Simulation summary

Calculations on Sc3Ge2 (P4/mbm) with r2SCAN meta-GGA yield an unscreened Drude plasma frequency ħω_p of 2.97 eV, a smallest principal value of unscreened ħω_p of 1.86 eV, a lowest volume plasmon energy Ep of 15.74 eV, a fraction of incident sunlight absorbed by an opaque specimen of 51 %, a visible light transmittance of a 10 nm film of 27 % and a hyperbolic bandwidth of 0.00 eV. With HSE06 hybrid DFT, we obtain for Cu2CdGeTe2S2 (C2, no. 5) a calculated smallest direct band-gap energy Eg,dir of 1.05 eV. Calculations on VTiCN (R3m) with HSE06 hybrid DFT yield an electronic DOS in a window of about ±0.2 eV centered on the Fermi energy of 0.296 states/eV per atom and a mean magnitude of the group velocity on the Fermi surface of 5.748 10⁵ m/s. Calculations on the (001) surface of TaVSi (Pnma) (3.9 Å film) with r2SCAN meta-GGA yield a surface energy γ of 2.97 J/m².